## PaRhTlS₃ (#63)
DFT (r2SCAN) results
mean Bader basin volume V_Bader of Tl: 28.6 Å³
mean Bader basin volume V_Bader of Rh: 18.0 Å³
mean Bader basin volume V_Bader of Pa: 18.4 Å³
mean Bader basin volume V_Bader of S: 24.7 Å³